## Li2CuW2O8 [P-1], (101)-oriented surface, O-terminated, with Li beneath, from the bulk band edges
HSE06 results
VBM depth below vacuum: 8.28 eV